Within r²SCAN+D3(BJ), Hf<sub>4</sub>Ta<sub>4</sub>Te<sub>3</sub>Se in I4mm, tetragonal is found to have a conventional cell volume of 533.1 Å³ and a number of formula units Z of 2. Lu<sub>5</sub>YNiCu<sub>3</sub> in P4mm, tetragonal was studied in PBEsol, where its cell volume V (Z = 1) equals 203.8 Å³ and its volume per atom equals 20.38 Å³. Within PBEsol, Zr<sub>5</sub>Te<sub>4</sub> in I4/m, tetragonal is found to have a unit cell volume of 438.1 Å³ and a number of formula units Z of 2. Within r2SCAN, CuTaVO<sub>6</sub> in P1, triclinic (remark: not the ground state) is found to have a unit cell volume of 104.2 Å³ and a number of formula units Z of 1. Within r²SCAN+U, Ca<sub>7</sub>Mn<sub>8</sub>Si<sub>17</sub>O<sub>48</sub> in P1, triclinic is found to have a cell volume V (Z = 1) of 930.4 Å³. NiAl3 in C2/m was studied in PBEsol, where its unit cell volume equals 111.3 Å³ and its number of formula units Z equals 2. Within r2SCAN, HfTiPd6 in P4/mmm is found to have a unit cell volume of 122.2 Å³ and a number of formula units Z of 1. Within LDA, TiWAl in P6<sub>3</sub>/mmc, hexagonal is found to have a unit cell volume (Z = 2) of 89.45 Å³. C<sub>16</sub>H<sub>19</sub>CrS<sub>2</sub> in P-1, triclinic was studied in r²SCAN+rVV10, where its cell volume equals 720.5 Å³, its number of atoms in the cell equals 76 and its volume per atom equals 9.480 Å³. La<sub>2</sub>U<sub>2</sub>Se<sub>9</sub> in Pmma, orthorhombic was studied in r²SCAN+rVV10, where its volume of the conventional unit cell equals 641.4 Å³, its number of formula units Z equals 2 and its volume per atom equals 24.67 Å³. Within r²SCAN+rVV10, Fe<sub>5</sub>AgSe<sub>2</sub> in P4mm, tetragonal is found to have a cell volume V of 541.4 Å³ and a number of formula units Z of 4. Within PBE, LaOs<sub>3</sub>Al<sub>2</sub> in P6/mmm, hexagonal is found to have a unit cell volume (6 atoms) of 107.3 Å³ and a volume per atom of 17.89 Å³.